Crystal & Symmetry & Theory & Result \\
\hline
Tl$_2$Ag$_2$GeTe$_4$ & Fmm2, orthorhombic & r2SCAN+rVV10 & quadrupole coupling size (Ge) 5.20 MHz; highest NQR line (Ge) 0.823 MHz \\
ordered TiTa$_{0.5}$Nb$_{0.5}$ & P4/mmm, tetragonal & r2SCAN & quadrupole coupling size (Ta) 236 MHz; highest NQR line (Ta) 50.6 MHz; field gradient Vzz (Nb) -1.53 ×10²¹ V/m²; field gradient's asymmetry (Nb) 0.00; quadrupole coupling size (Nb) 11.9 MHz; highest NQR line (Nb) 1.98 MHz \\
Tl$_2$CdI$_2$F$_2$ & I4/mmm, tetragonal & r2SCAN+rVV10 & quadrupole coupling size (I) 377 MHz; highest NQR line (I) 113 MHz; field gradient Vzz (F) 7.05 ×10²¹ V/m²; field gradient's asymmetry (F) 0.28 \\
Ca2Sc2Bi2S & I4/mmm & r2SCAN+rVV10 & quadrupole coupling size (Sc) 35.0 MHz; highest NQR line (Sc) 7.39 MHz; field gradient Vzz (Bi) -11.4 ×10²¹ V/m²; field gradient's asymmetry (Bi) 0.00; quadrupole coupling size (Bi) 117 MHz; highest NQR line (Bi) 19.5 MHz \\
Pd8In2Al & Immm & r2SCAN & quadrupole coupling size (Al) 6.94 MHz; highest NQR line (Al) 2.04 MHz \\
Ho$_2$Ni$_2$In & P4/mbm, tetragonal & r2SCAN & quadrupole coupling size (In) 177 MHz; highest NQR line (In) 29.6 MHz \\
Nb$_5$Ga$_2$As & I4/mcm, tetragonal & r2SCAN & quadrupole coupling size (As) 40.2 MHz; highest NQR line (As) 20.1 MHz \\
Sr2Rh3Sb2 & C2/m & r2SCAN & quadrupole coupling size (Sb) 49.6 MHz; highest NQR line (Sb) 13.9 MHz \\
C$_{12}$H$_{13}$NOS & P2$_1$, monoclinic & r2SCAN+rVV10 & quadrupole coupling size (N) 2.77 MHz; highest NQR line (N) 2.17 MHz; field gradient Vzz (S) -20.7 ×10²¹ V/m²; field gradient's asymmetry (S) 0.56; quadrupole coupling size (S) 34.7 MHz; highest NQR line (S) 18.2 MHz \\
BaZn(CO3)F2 & P63/m & r2SCAN & quadrupole coupling size (O) 7.22 MHz; highest NQR line (O) 2.05 MHz; field gradient Vzz (F) 4.79 ×10²¹ V/m²; field gradient's asymmetry (F) 0.00 \\
BaIn$_2$Sb & P4mm, tetragonal & r2SCAN+rVV10 & quadrupole coupling size (In) 99.6 MHz; highest NQR line (In) 16.6 MHz; field gradient Vzz (Sb) 4.50 ×10²¹ V/m²; field gradient's asymmetry (Sb) 0.00; quadrupole coupling size (Sb) 59.1 MHz; highest NQR line (Sb) 17.7 MHz \\
NaVTeO$_5$ & P2$_1$/c, monoclinic & r2SCAN & quadrupole coupling size (V) 3.33 MHz; highest NQR line (V) 0.660 MHz; field gradient Vzz (Te) -47.7 ×10²¹ V/m²; field gradient's asymmetry (Te) 0.26 \\
Ga$_{12}$Al$_6$Ge & R$\bar{3}$, rhombohedral & r2SCAN & quadrupole coupling size (Ge) 21.8 MHz; highest NQR line (Ge) 3.64 MHz \\
Hf$_2$ZrCu$_4$Ge$_4$ & Immm, orthorhombic & r2SCAN & quadrupole coupling size (Zr) 8.49 MHz; highest NQR line (Zr) 2.47 MHz; field gradient Vzz (Cu) -1.36 ×10²¹ V/m²; field gradient's asymmetry (Cu) 0.53; quadrupole coupling size (Cu) 7.24 MHz; highest NQR line (Cu) 3.79 MHz \\
Pd$_6$ZnSb & P4/mmm, tetragonal & r2SCAN & quadrupole coupling size (Sb) 18.7 MHz; highest NQR line (Sb) 5.61 MHz \\
LaCuIn$_6$ & P4/mmm, tetragonal & r2SCAN & quadrupole coupling size (Cu) 4.61 MHz; highest NQR line (Cu) 2.31 MHz \\
Zr2BiSb & P63/mmc & r2SCAN+rVV10 & quadrupole coupling size (Bi) 68.4 MHz; highest NQR line (Bi) 11.4 MHz; field gradient Vzz (Sb) 3.71 ×10²¹ V/m²; field gradient's asymmetry (Sb) 0.00; quadrupole coupling size (Sb) 48.8 MHz; highest NQR line (Sb) 14.6 MHz \\
BaLaAu2 & P4/mmm & r2SCAN & quadrupole coupling size (La) 29.7 MHz; highest NQR line (La) 6.36 MHz \\
CaPd2SbH & Cmcm & r2SCAN & quadrupole coupling size (Pd) 74.4 MHz; highest NQR line (Pd) 21.2 MHz; field gradient Vzz (Sb) 2.56 ×10²¹ V/m²; field gradient's asymmetry (Sb) 0.60; quadrupole coupling size (Sb) 33.6 MHz; highest NQR line (Sb) 9.49 MHz \\
HfCuGaGe & P4/nmm & r2SCAN & quadrupole coupling size (Cu) 0.827 MHz; highest NQR line (Cu) 0.414 MHz; field gradient Vzz (Ga) -3.68 ×10²¹ V/m²; field gradient's asymmetry (Ga) 0.00; quadrupole coupling size (Ga) 15.2 MHz; highest NQR line (Ga) 7.61 MHz \\
BaAu$_3$Ga & I4mm, tetragonal & r2SCAN & quadrupole coupling size (Ga) 5.05 MHz; highest NQR line (Ga) 2.52 MHz \\
Sr$_2$Cu$_2$CoAlO$_7$ & Ima2, orthorhombic & r2SCAN+U & quadrupole coupling size (Cu) 48.7 MHz; highest NQR line (Cu) 24.3 MHz; field gradient Vzz (Co) -7.62 ×10²¹ V/m²; field gradient's asymmetry (Co) 0.70; quadrupole coupling size (Co) 77.4 MHz; highest NQR line (Co) 15.7 MHz \\
Li$_2$GeVO$_5$ & P4/nmm, tetragonal & r2SCAN+U & quadrupole coupling size (Ge) 0.042 MHz; highest NQR line (Ge) 0.007 MHz; field gradient Vzz (V) 11.1 ×10²¹ V/m²; field gradient's asymmetry (V) 0.00; quadrupole coupling size (V) 14.0 MHz; highest NQR line (V) 3.00 MHz \\
KBaLaF$_6$ & P$\bar{6}$, hexagonal & r2SCAN & quadrupole coupling size (Ba) 30.3 MHz; highest NQR line (Ba) 15.1 MHz; field gradient Vzz (La) -8.37 ×10²¹ V/m²; field gradient's asymmetry (La) 0.00; quadrupole coupling size (La) 41.7 MHz; highest NQR line (La) 8.93 MHz \\